Simulation summary

Task: estimate the DFT-r2SCAN result for intermetallic Au10ZnIn6 (C2/m).
Answer: bare plasma frequency ω_pl 5.37 eV, root-mean-square Fermi velocity 8.71 ×10⁵ m/s, figure of merit ρ_0λ 15.9 ×10⁻¹⁶ Ω m², smallest principal plasma frequency 4.61 eV, maximum Drude plasma frequency 6.23 eV and ρ_0λ along the best axis 12.3 ×10⁻¹⁶ Ω m²

Q: What does evGW0 from r²SCAN give for LiNbO2 (lithium niobite) (P63/mmc)?
A: The evGW0 direct band gap is 2.54 eV.

Task: estimate the DFT-PBEsol result for BaAuZn2Si (barium gold zinc silicide) (I4mm).
Answer: volume 20.7 Å3/atom

Task: estimate the PET-OMat-S (machine-learned potential) result for intermetallic Ag5In2 (P-1).
Answer: enthalpy of formation -0.04 eV per atom

Task: estimate the DFT-r2SCAN result for Eu2Re2O7 (europium rhenium oxide) (Ima2).
Answer: calculated energy gap 0.00 eV

Q: What does r²SCAN+rVV10 give for C7H6CuIN4 (P-1)?
A: The average volume of copper atoms by Bader partitioning is 14.6 Å³, the average volume of carbon atoms by Bader partitioning is 9.8 Å³, the average volume of nitrogen atoms by Bader partitioning is 13.2 Å³, the average volume of hydrogen atoms by Bader partitioning is 6.0 Å³ and the average volume of iodine atoms by Bader partitioning is 46.2 Å³.

Q: What does r²SCAN+U+rVV10 shifted to the HSE06 gap give for NaBaCrCl6 (sodium barium chromium chloride) (P312)?
A: The refractive index in the long-wavelength limit is 1.74, the high-frequency dielectric constant is 3.02, the 589 nm refractive index is 1.77, the static electronic birefringence is 0.003, the Δn(589 nm) is 0.004 and the Abbe number V_d is 29.

Q: What does r²SCAN+rVV10 give for Ni(IO3)2·2H2O (Pbca)?
A: The average QTAIM charge of Ni is 1.35 e, the average QTAIM charge of H is 0.63 e, the average QTAIM charge of I is 2.70 e and the average QTAIM charge of O is -1.16 e.

Q: What does DFT-r2SCAN give for Ag3Zn (P4/mmm)?
A: The interband part of Im ε(ω) at a photon energy of 0.5 eV is 24, the interband part of Im ε(ω) at a photon energy of 0.75 eV is 19, the interband part of Im ε(ω) at a photon energy of 1 eV is 20, the interband part of Im ε(ω) at a photon energy of 1.25 eV is 10, the interband part of Im ε(ω) at a photon energy of 1.5 eV is 7.5 and the interband part of Im ε(ω) at a photon energy of 2 eV is 2.0.

Q: What does r²SCAN+U give for KFe2Al3Si2O10(OH)2 (P1)?
A: The volume is 11.4 Å3/atom.

Q: What does DFT-r2SCAN give for WCoB (tungsten cobalt boride) (Pnma)?
A: The V_zz(W) is -12.0 ×10²¹ V/m², the (V_xx − V_yy)/V_zz at the W site is 0.50, the V_zz(Co) is 2.53 ×10²¹ V/m², the (V_xx − V_yy)/V_zz at the Co site is 0.48, the absolute value of eQV_zz/h at the cobalt nucleus is 25.7 MHz and the highest nuclear quadrupole resonance frequency of cobalt is 5.38 MHz.

Q: What does DFT-r2SCAN give for intermetallic Cr4Al3 (I4/mmm) (remark: doubtful)?
A: The volume is 13.4 Å3/atom.

Task: estimate the DFT-r2SCAN result for intermetallic YCu2Al2 (I4/mmm).
Answer: V_zz(Al) -0.85 ×10²¹ V/m², (V_xx − V_yy)/V_zz at the Al site 0.00, absolute value of eQV_zz/h at the aluminum nucleus 3.00 MHz and highest nuclear quadrupole resonance frequency of aluminum 0.901 MHz

Q: What does DFT-r2SCAN give for Mn3Rh4Al (Pmmm)?
A: The V_zz(Al) is -0.69 ×10²¹ V/m², the (V_xx − V_yy)/V_zz at the Al site is 0.14, the absolute value of eQV_zz/h at the aluminum nucleus is 2.43 MHz and the highest nuclear quadrupole resonance frequency of aluminum is 0.726 MHz.

Task: estimate the DFT-r2SCAN result for CrFe2AlB4 (chromium iron aluminum boride) (Pmmm).
Answer: volume 8.5 Å3/atom

Task: estimate the DFT-HSE06 result for a F-for-O substitution (FO) in polar orthorhombic hafnium oxide (Pca21).
Answer: total magnetic moment in charge state +1 0 Bohr magnetons and total magnetic moment in charge state -1 0 Bohr magnetons